| formula | space group | theory | unit cell volume (Z = 4) [Å³] |
|---|---|---|---|
| AsIn3P2 | Cm | PBE | 654.8 |